First-principles data

| formula | space group | method | remark | result |
|---|---|---|---|---|
| AlCuZr4 | I422 | r2SCAN | - | total magnetic moment 0.00 μB per formula unit |
| S5Zr2 | R-3m | r²SCAN+rVV10 | - | magnetic moment 0.00 μB per formula unit |
| Ca3Fe2PbO9 | P-3m1 | LDA | another spin order may be lower | total magnetic moment 5.74 μB/formula unit |
| CoLiMgMo3N6 | P-6c2 | r2SCAN | - | magnetic moment 0.00 μB/formula unit |
| Fe3La3V4 | P-3m1 | r2SCAN | the magnetic order is undecided | total magnetic moment 0.00 μB per formula unit |
| Mo4Rh8Co3Ni | Cm | r2SCAN | another spin order may be lower | M_tot 4.66 μB per formula unit |
| Cu3Ir4O12 | Im-3 | r2SCAN | the magnetic order is undecided | magnetic moment per formula unit 5.16 μB |
| GeP2S6Zn | P3 | r²SCAN+D4 | - | magnetic moment 0.00 μB per formula unit |
| AlAsO3 | Pnma | r²SCAN+rVV10 | - | total spin moment per formula unit 0.00 μB |
| Co2NiRu | P-6m2 | PBE | not the ground state | magnetic moment 3.49 μB per formula unit |
| B4C5K2N3 | Amm2 | r²SCAN+rVV10 | - | magnetic moment 0.00 μB/formula unit |
| Ba2BiInS5 | Cmc21 | r²SCAN+rVV10 | - | magnetic moment 0.00 μB/formula unit |
| CdLi2NaTl2 | P4/mmm | r2SCAN | - | net magnetic moment 0.00 μB per formula unit |
| F9Na2Rb3Sc | P-3m1 | r2SCAN | - | magnetic moment 1.00 μB/formula unit |
| Al3Co4Ge | Im-3m | r2SCAN | - | total magnetic moment per formula unit 0.00 μ_B |
| Al2PtTb | Cmcm | r2SCAN | 4f moments left out | magnetic moment 0.00 μB/formula unit |